| Formula | Symmetry | Functional | Refractive index at 589 nm (E ⊥ c) | n (E ∥ c, λ = 589 nm) |
|---|---|---|---|---|
| BaTiPoO6 | P-31c | r²SCAN shifted to the HSE06 gap | 2.24 | 2.01 |